* AgCuCdSiSe4 in I-4: r2SCAN meta-GGA Fröhlich binding energy for holes 16 meV, electron polaron binding energy (Fröhlich model) 6 meV